Simulation summary

crystal & space group & case & method & remark & result \\
\hline
MgPt₂ & I4₁/amd, no. 141 & - & r2SCAN & - & absorption of a small sphere in water (400 to 700 nm) 16 μm²/μm³; absorption of a small sphere in water (700 to 1350 nm) 3.6 μm²/μm³ \\
CoSn(BO₃)₂ & R3̄, no. 148 & - & r²SCAN+U & - & mean phonon frequency (Co) 203 cm-1; mean phonon frequency (Sn) 208 cm-1; mean phonon frequency (B) 903 cm-1; mean phonon frequency (O) 532 cm-1 \\
Heusler TiCo₂Al & - & +2.4% biaxial strain in the (001) plane & SevenNet-0 (machine-learned potential) & - & lowest optical phonon at the zone centre (negative if imaginary) 105.2 cm⁻¹ \\
Cu2InGaO4 & P-3m1 & - & r²SCAN+SOC & The undoped crystal's own electrons and holes change the coefficient by 10 μV/K or more up to 10¹⁸ per cm³ at 600 K and up to 10¹⁹ at 900 K, and the second set's often at heavier doping and lower temperature too. Those values, of which some even have their sign reversed, hang on the gap, and on giving electrons and holes the same relaxation time. r2SCAN usually makes a gap too narrow. HSE06 gives these bands a gap of 1.86 eV & undoped conductivity over relaxation time (600 K) 0.0076 ×10¹⁸ per Ω m s; undoped conductivity over relaxation time (900 K) 0.16 ×10¹⁸ per Ω m s \\
Se₂S & C2, no. 5 & S-site P & HSE06 & - & transition level above valence band (0/-1) 1.00 eV; transition level below conduction band (0/-1) 1.05 eV \\
PtNi & R-3m & - & PBEsol & - & lowest optical phonon at the zone centre (negative if imaginary) 135.2 cm⁻¹ \\
TlCaMnBr₆ & P3̄, no. 147 & - & r²SCAN+U+rVV10 & - & energy above hull 63 meV/atom; density 4.55 g/cm³; formation energy with spin-orbit coupling -1.347 eV/atom \\
LiCa2RuO6 & P21/c & - & r2SCAN & - & states at the Fermi level per eV per atom of its element (Ca 3d) 0.057; states at the Fermi level per eV per atom of its element (Ru 4d) 1.50; states at the Fermi level per eV per atom of its element (O 2p) 0.35 \\